Crystal	Space group	Method	Remark	Net magnetic moment [μB per formula unit]
CrNi5Rh6	Cmmm	DFT (r2SCAN)	-	6.21
Ni3O3(OH)	C2/m, No. 12	r²SCAN+U	-	1.00
Mn3FePdNi3	P4mm, No. 99	hybrid DFT (HSE06)	another spin order may be lower	17.86
UAsTe	I4/mmm, No. 139	DFT (PBE)	-	0.00
Mn3Ni2Cu	P-3m1, No. 164	DFT (r2SCAN)	-	13.01
manganese bromide	C2/m, No. 12	DFT (r2SCAN)	-	0.00
Na3Y2TiTe6	C2/m, No. 12	r²SCAN+rVV10	-	0.00
Th6PtCd2	P-62m, No. 189	DFT (r2SCAN)	-	0.00
Hf4CrCN4	I4mm	hybrid DFT (HSE06)	another spin order may be lower	3.28
IrCuO4	Cmmm, No. 65	r²SCAN+rVV10	other calculations of this phase find no net moment	1.41
MnFe2AuN	P4/mmm, No. 123	DFT (r2SCAN)	-	9.03
Mg2GeO4	Fd-3m	r²SCAN+U	-	0.00
Ba2Mg2SeS3	Cm	r²SCAN+rVV10	-	0.00
lithium metaborate	I-42d, No. 122	r²SCAN+D4	-	0.00
ErYO2(SeO4)	P21/m, No. 11	r²SCAN+rVV10	4f moments left out	0.00
TbScGe	I4/mmm, No. 139	HSE12s	-	6.90
ScVO3	Pnma, No. 62	DFT (r2SCAN)	the magnetic order is undecided	0.00
Sr16LaZr7O32	P-1, No. 2	r²SCAN0	the magnetic order is undecided	1.00
YAl4C3N	C2/m, No. 12	DFT (r2SCAN)	-	0.00
scandium disilicide	I41/amd, No. 141	DFT (r2SCAN)	-	0.00
YGaGe	I41md, No. 109	DFT (r2SCAN)	-	0.00
Li3InF6	R3	DFT (PBE)	-	0.00
LuCo2B6	Immm, No. 71	DFT (r2SCAN)	-	0.00
magnesium tantalate	Cmmm, No. 65	DFT (r2SCAN)	-	0.00